Compound; Symmetry; Functional; Result
Zr2Hf3Ge4; P21/c, no. 14; r2SCAN; "energy above hull 0.0 meV/atom; cohesive energy 5.96 eV/atom; states at Fermi level 0.55 per eV per atom; unenhanced Sommerfeld coefficient 11.61 mJ/(mol K²); density 9.88 g/cm³; formation energy with spin-orbit coupling -0.855 eV/atom"
Fe3MoZr2; R-3m, no. 166; r2SCAN; "energy above hull 64 meV/atom; cohesive energy 5.29 eV/atom; states at Fermi level 0.76 per eV per atom; unenhanced Sommerfeld coefficient 10.74 mJ/(mol K²); density 7.87 g/cm³"
Dy4CrGa12; Im-3m; r2SCAN; "energy above hull 19 meV/atom; states at Fermi level 0.31 per eV per atom; unenhanced Sommerfeld coefficient 12.2 mJ/(mol K²); density 8.07 g/cm³; net moment without 4f moments 3.13 μB per formula unit"
NbNi5Ga4; P4/mmm; r2SCAN; "energy above hull 66 meV/atom; cohesive energy 4.44 eV/atom; states at Fermi level 0.54 per eV per atom; unenhanced Sommerfeld coefficient 12.8 mJ/(mol K²); density 8.96 g/cm³"